Calculated properties

| Formula | Symmetry | Theory | Compression modulus [GPa] |
|---|---|---|---|
| Cs₂TaSBr₅ | I4mm, No. 107 | PET-OMAD-S (machine-learned potential) | 12 |